Simulation summary

With r²SCAN+rVV10, we obtain for fcc Au(110) covered by tetragonal Zr$_{3}$Te(110) an interfacial work of separation of 4.36 J/m², a closest atomic contact across the interface of 2.69 Å and a work function difference (Zr$_{3}$Te minus Au) of -1.56 eV.
With DFT-r2SCAN, we obtain for hexagonal NpAuGa intermetallic in P6$_{3}$/mmc a Np-6d N(E$_{F}$) per eV per Np atom of 0.76, a Np-5f N(E$_{F}$) per eV per Np atom of 0.50, an Au-5d N(E$_{F}$) per eV per Au atom of 0.14, a Ga-4s N(E$_{F}$) per eV per Ga atom of 0.029 and a Ga-4p N(E$_{F}$) per eV per Ga atom of 0.62.
With DFT (LDA), we obtain for Te substituting for P (next to 4 Ga) in Ga2Al4N3P3 in P3m1 (1 in 12) (remark: doubtful: it includes the strain energy of another functional's geometry) a substitutional energy of 1.75 eV.
Calculations on LaCu2O4 in I41/a with DFT-r2SCAN yield a 16 component of the elastic stiffness tensor in Voigt notation of 22.6 GPa.
Calculations on LaNiCu2Zn in Imm2 with DFT-r2SCAN yield a nearest-neighbour bond length d(Ni–Cu) of 2.43 Å, a nearest-neighbour bond length d(Ni–Zn) of 2.45 Å and a nearest-neighbour bond length d(La–Ni) of 3.04 Å.
With r²SCAN+rVV10, we obtain for the MgI$_{2}$/W$_{0.5}$Mo$_{0.5}$Te$_{2}$ vdW heterojunction an interlayer binding energy of 12.2 meV/Å^2, an interlayer spacing of 3.91 Å and an interfacial dipole shift of -0.0995 eV.
With r²SCAN+rVV10, we obtain for orthorhombic francium yttrium zinc telluride (FrYZnTe$_{3}$) in Cmcm a barycentre of the filled part of the Te 5p band referenced to the valence band edge E$_{v}$ of -1.90 eV.
Calculations on tetragonal Se4 Si1 Zn2 in I-42d with DFT-HSE06 yield a D$_{calc}$ of 4.782 g/cm³, an average nearest-neighbor distance ⟨d$_{NN}$⟩ of 2.332 Å, a lattice constant a of 8.825 Å, a unit-cell parameter c of 8.467 Å and a first-shell ⟨d⟩ at the Se site of 2.283 Å.